First-principles data

crystal	symmetry	system	theory	H adsorption energy (RPA) [eV]
tetragonal Ir3Ge	I4/mcm	(101) face, sites: 1	RPA, on RPBE's structures	-0.54